DFT results

FeNi5 (C2/m) by GGA-PBEsol → unit cell volume (Z = 2) 126.2 Å³, volume per atom 10.52 Å³
FeB-type HfSi by r²SCAN+D4 → unit-cell volume (Z = 4) 134.6 Å³